KZnH3 [R3m] / HSE06, on the structure from r2SCAN / ε_∞ (HSE06): 3.01
ZnGeP2O7 [P3] / HSE06, on the structure from r2SCAN / ε_∞ (HSE06): 2.48
Pt3BrCl5 [C2] / HSE06, on the structure from rev-vdW-DF2 / ε_∞ (HSE06): 4.39